Calculated properties

## BAl3PSb3 (R3m)
DFT-PBEsol results
softest optical mode frequency at q = 0 (negative if unstable): 38.35 cm-1

## hexagonal NbN(10-10) on top of rhombohedral IrF3(11-20)
r²SCAN+rVV10 results
remark: this method failed a lab check: work of separation
interfacial work of separation: 2.04 J m-2

## OsAgCl5 (C2/c)
r²SCAN+rVV10 shifted to the HSE06 gap results
computed excess of the optical onset over the energy gap: 0.00 eV
threshold energy for direct absorption of 10 per micrometer: 1.90 eV
absorption coefficient at 589 nm from direct transitions: 8.5 per μm
photovoltaic efficiency limit of a 0.5 μm film from direct optical transitions: 26.9 %

## Sn4ZnAu3Ca2 (P-4m2)
DFT-r2SCAN results
Ca 3d projected DOS at the Fermi level (states/eV per Ca atom): 0.19
Au 5d projected DOS at the Fermi level (states/eV per Au atom): 0.081
Zn 3d projected DOS at the Fermi level (states/eV per Zn atom): 0.010
Sn 5s projected DOS at the Fermi level (states/eV per Sn atom): 0.045
Sn 5p projected DOS at the Fermi level (states/eV per Sn atom): 0.39